Calculated properties

* cubic PbNbO3 (Pm-3m): DFT (PBEsol) volume of the conventional unit cell 65.88 Å³, number of formula units Z 1
* monoclinic Mg2GaAl2 (P2/m): DFT (r2SCAN) volume of the conventional unit cell 92.22 Å³, number of atoms in the cell 5
* hexagonal KCrO2 (P63/mmc): DFT (PBE) volume of the conventional unit cell (Z = 2) 97.76 Å³
* Cu2Ni3Sn2 (R-3m): DFT (PBEsol) volume of the conventional unit cell (hexagonal axes) 286.2 Å³, number of atoms in the cell 21, volume per atom 13.63 Å³